Computed values

r2SCAN+rVV10 with HSE06 band edges gives Cmcm Ta3N5(110) on P4/nmm WO3(001) a valence offset (film less substrate) of 1.84 eV and a conduction offset (film less substrate) of 2.41 eV.
r2SCAN+rVV10 with HSE06 band edges gives I4/m Ba2CaWO6(001) on I4/mmm Ba2ZnN2(001) a valence offset (film less substrate) of -1.85 eV and a conduction offset (film less substrate) of 1.21 eV.